Calculated properties

| compound | space group | method | result |
|---|---|---|---|
| GeAsP | C2, monoclinic | r2SCAN meta-GGA | RI for light linearly polarised in the direction θ = 88° (from z), φ = 0° (from x) 2.834; refractive index for light polarized along the b axis 3.012; RI for light linearly polarised in the direction θ = 2° (from z), φ = 180° (from x) 3.059 |
| ordered PbMgSe0.5Te1.5 | P-4m2, tetragonal | MS1 | theoretical lowest direct band-gap energy E_dir 1.179 eV |
| Mn4GeC2As | P-6m2, hexagonal | r2SCAN meta-GGA | principal component of the electric field gradient at the germanium site -12.9 ×10²¹ V/m²; asymmetry parameter of the electric field gradient at Ge 0.00; absolute value of the nuclear quadrupole coupling constant of germanium 61.0 MHz; highest Ge NQR frequency 10.2 MHz; principal component of the electric field gradient at the carbon site 0.49 ×10²¹ V/m²; asymmetry parameter of the electric field gradient at C 0.00 |
| TlMnSnCl5 | C2/c | r²SCAN+U+rVV10 shifted to the HSE06 gap | photon energy at which the direct absorption coefficient reaches 1 μm⁻¹ 3.97 eV; theoretical blueshift of the absorption onset from the bandgap 0.20 eV; photon energy at which the direct absorption coefficient reaches 10 μm⁻¹ 4.06 eV; direct absorption coefficient at 589 nm 0.00 per μm; ideal solar cell efficiency for a 0.5 μm thick absorber with direct absorption only 0.0 % |
| K2Ti2O5 | C2/m, monoclinic | r2SCAN meta-GGA | effective mass of electrons along the crystallographic b axis 1.5 m_0; electron effective mass along a 2.5 m_0 |
| BaGa | Pnma | r2SCAN meta-GGA | average Bader volume per Ba atom 34.2 Å3; average Bader volume per Ga atom 35.9 Å3 |
| Li4RuH6 | R-3c, rhombohedral | r²SCAN+rVV10 | ΔHf -0.49 eV atom⁻¹ |
| CuPdIrS4 | Imma, orthorhombic | HSE06 hybrid DFT | theoretical band gap including spin-orbit coupling 0.00 eV |
| Sc5Au4Al | P4/mmm | r2SCAN meta-GGA | unscreened Drude plasma energy 4.50 eV; smallest eigenvalue of the unscreened plasma frequency tensor 3.54 eV; first (lowest) plasmon energy 12.22 eV; localized surface plasmon resonance quality factor −ε1/ε2 at 633 nm 0.28; solar-weighted absorptance of an optically thick sample 44 %; visible light transmittance of a 10 nm film 43 % |
| InAl5PAs5 | Pmm2, orthorhombic | r2SCAN meta-GGA | lowest zone-centre optic mode frequency (negative when imaginary) 55.03 1/cm; average lattice thermal conductivity at room temperature 32.33 W/m·K; mean phonon thermal conductivity κph at room temperature, excluding phonon-isotope scattering 32.37 W/m·K |
| CaNiSe2 | Cmcm, orthorhombic | DFT (PBEsol) | DOS within ~0.2 eV of EF 0.505 states/eV per atom |
| Y4C3 | I-43d, cubic | r2SCAN meta-GGA | mass-specific heat capacity at room temperature 0.385 J g⁻¹ K⁻¹ |